MnMg4Te4S [I-4]; r2SCAN+rVV10 and HSE06; elastic constant C16 5.9 GPa